Calculated properties

Crystal & Space group & Theory & Result \\
\hline
B1 ZrC & - & PBE & unit-cell volume (8 atoms) 104.5 Å³ \\
HgCdZn₂O₄ & P3m1, #156 & PBE & unit cell volume 118.9 Å³; number of formula units Z 1 \\
BaNbO₂N & Pmc2₁, #26 & r2SCAN & cell volume 144.5 Å³; number of atoms in the cell 10; volume per atom 14.45 Å³ \\
Li₄BeO₃ & Cc, #9 & r2SCAN & unit cell volume 274.6 Å³; number of formula units Z 4 \\
VCr & Pm3̄m, #221 & MACE-MPA-0 (machine-learned potential) & cell volume V (2 atoms) 24.94 Å³; volume per atom 12.47 Å³ \\
Ca2BiTaO6 & Amm2 & PBEsol & cell volume V (20 atoms) 419.0 Å³ \\
BiTcO₅ & P1̄, #2 & rev-vdW-DF2 & cell volume V (14 atoms) 227.8 Å³; volume per atom 16.27 Å³ \\
Er₃AmS₆ & P2₁/m, #11 & r2SCAN & unit cell volume (20 atoms) 459.0 Å³; volume per atom 22.95 Å³ \\
MgY₂GeN₄ & I4̄2m, #121 & PET-OMat-S (machine-learned potential) & volume of the conventional unit cell (16 atoms) 244.3 Å³; volume per atom 15.27 Å³ \\
BAl₄As₄Sb & I4̄m2, #119 & PBEsol & cell volume V 440.2 Å³; number of atoms in the cell 20 \\
Mn2FePt9 & P-3m1 & PBEsol & unit-cell volume 173.7 Å³; number of formula units Z 1; volume per atom 14.48 Å³ \\
TiZrB₂ & Amm2, #38 & rev-vdW-DF2 & unit-cell volume 96.27 Å³; number of formula units Z 2; volume per atom 12.03 Å³ \\